DFT results

r²SCAN+rVV10 gives PtGaTe4 in C2/m a cell volume per atom of 25.9 Å^3/atom.

DFT-r2SCAN predicts that monoclinic Ag2Sc2GeO6 in C2/m, #12 has an electric field gradient (EFG) V_zz at germanium nuclei of -7.52 ×10²¹ V/m², an asymmetry parameter η of the Ge EFG tensor of 0.37, a magnitude of e²qQ/h at the Ge site of 35.6 MHz and a highest ν_NQR(Ge) of 5.87 MHz.

DFT-r2SCAN predicts that hexagonal ScRhSn in P-62m, #189 has a shear modulus of 45.8 GPa, a Young's modulus of elasticity of 122 GPa, a Poisson coefficient of 0.34, a D_calc of 7.91 g/cm3, a B of 120 GPa and a universal elastic anisotropy index of 1.1.

DFT-r2SCAN gives orthorhombic LaVSe3 in Pnma, #62 an electron occupation of the 5d subshell per lanthanum atom of 1.8, an electron occupation of the 4f subshell per lanthanum atom of 0.2, a mean energy of the filled lanthanum 4f states measured from the valence band edge of -2.04 eV, an electron occupation of the 3d subshell per vanadium atom of 3.7, a mean energy of the filled vanadium 3d states measured from the valence band edge of -1.93 eV and an electron occupation of the 4p subshell per selenium atom of 4.6.

r²SCAN+rVV10 predicts that rhombohedral Rb3Tl3MgBr8 in R-3m, #166 has a formation energy relative to the convex hull of 52 meV per atom, a cohesive energy per atom of 3.03 eV per atom, a D_calc of 4.37 g/cm3 and a DFT+SOC formation energy of -1.443 eV per atom.

DFT-r2SCAN predicts that monoclinic YMg9Pd3 in C2/m, #12 has a mean Bader charge on yttrium atoms of 1.42 e, a mean Bader charge on magnesium atoms of 1.16 e and a mean Bader charge on palladium atoms of -3.96 e.

HSEsol predicts that hexagonal ScZrN in P-6m2, #187 has a cell volume per atom of 15.5 Å^3/atom.

PET-OMAD-S+D3(BJ) (machine-learned potential) gives tetragonal CdCN2 (cadmium cyanamide) in I-42d, #122 (-1.5% (100) biaxial strain) a frequency of the lowest Γ-point optical mode (negative values denote imaginary frequencies) of 17.82 1/cm.

r²SCAN+U shifted to the HSE06 gap predicts that monoclinic Li4CoSiO6 in C2, #5 has a zero-frequency electronic refractive index of 2.14, an electronic part of the relative permittivity (ε_el) of 4.58, a n at 589 nm of 2.28, a static electronic birefringence of 0.262, a Δn at 589 nm of 0.345 and a V-number of 9.7.

DFT-HSE06 gives rhombohedral LiSnCl3 (lithium tin trichloride) in R3c, #161 a computed bandgap of 4.59 eV.

DFT-r2SCAN predicts that monoclinic cobalt monogermanide has a phonon free energy F_ph(50 K) of 36 meV per atom, a phonon free energy F_ph(100 K) of 34 meV per atom, a phonon free energy F_ph(200 K) of 19 meV per atom, a phonon free energy F_ph(298 K) of -7 meV per atom, a phonon free energy F_ph(600 K) of -127 meV per atom and a phonon free energy F_ph(1000 K) of -346 meV per atom.

r²SCAN+rVV10 predicts that trigonal silica (10-10) on a cubic zirconia (110) substrate has a shortest nearest-neighbour distance across the interface of 1.62 Å.

r²SCAN+rVV10 gives amorphous Si54Na30Zr16 oxide (remark: a learned potential made the glass) a harmonic phonon specific heat at 500 K of 0.861 J/(g K) and a harmonic phonon specific heat at 600 K of 0.904 J/(g K).

r²SCAN+U+rVV10 gives triclinic MnHCl3 in P-1, #2 a formation energy relative to the convex hull of 26 meV per atom and a D_calc of 2.60 g/cm3.

r²SCAN+rVV10 gives monoclinic K3RuCl6 in P21/c, #14 a nearest-neighbour Ru–Cl distance of 2.37 Å and a nearest-neighbour K–Cl distance of 2.98 Å.

PET-MAD-S 1.6 (machine-learned potential) gives monoclinic Y4HfZrN6 in C2/m, #12 (-1.2% (001) biaxial strain) a frequency of the lowest Γ-point optical mode (negative values denote imaginary frequencies) of 118.8 1/cm.

r²SCAN shifted to the HSE06 gap gives trigonal Y2O2(CN2) (yttrium oxycyanamide) in P-3m1, #164 a zero-frequency electronic refractive index of 1.94, an electronic part of the relative permittivity (ε_el) of 3.77, a n at 589 nm of 1.98, a static electronic birefringence of 0.319, a Δn at 589 nm of 0.349 and a V-number of 37.

DFT-HSE06 predicts that In7Pb5 in Pmm2 (remark: doubtful: it includes the strain energy of another functional's geometry) has a ΔH_f of 0.00 eV per atom.

DFT-r2SCAN gives TiMnCoPt in Pmmm a nearest-neighbour Mn–Co distance of 2.65 Å and a nearest-neighbour Ti–Pt distance of 2.65 Å.

DFT-r2SCAN gives monoclinic Ir4Si5 in P21/m, #11 (for T = 600 K) (remark: metallic, and in good metals electrons carry most of the heat; by r2SCAN, their part is 24 W/(m K) at 300 K; the lattice part leaves out scattering by electrons, so may be too high) a lattice thermal conductivity (k_L) of 3.8 W/(m·K), an isotopically pure lattice thermal conductivity of 3.8 W/(m·K), a phonon thermal conductivity κ_ph in grains of size 100 nm of 2.9 W/(m·K), a lattice thermal diffusivity of 1.4 mm²/s, a volumetric heat capacity at constant volume of 2.75 MJ/(m³ K) and a specific-heat-weighted anharmonic phonon linewidth in percent of frequency of 2.5.

DFT-HSE06 predicts that conduction electrons in rhombohedral RbSmSe2 in R-3m, #166 has a thermopower at 600 K for a doping level of 1e+18 cm⁻³ of -618 μV/K, a thermopower at 600 K for a doping level of 1e+19 cm⁻³ of -420 μV/K, a thermopower at 600 K for a doping level of 1e+20 cm⁻³ of -228 μV/K and a thermopower at 600 K for a doping level of 1e+21 cm⁻³ of -80 μV/K.

DFT-r2SCAN predicts that the (100) facet of orthorhombic KNb3O8 (potassium triniobate) in Cmcm, #63 (terminated by KNb3O8 over KNb3O8) has an occupied surface-state energy relative to the VBM of 0.32 eV and an isotropic surface stress f (tensile positive) of 0.2 N/m.

DFT-r2SCAN predicts that Ti5NbSn2 in P-4m2 has a density of states at the Fermi level of 0.92 per eV per atom.

DFT-r2SCAN predicts that tetragonal Ti2CoZn2 in I4/mmm, #139 has a magnetization M of 0.30 Bohr magnetons per atom.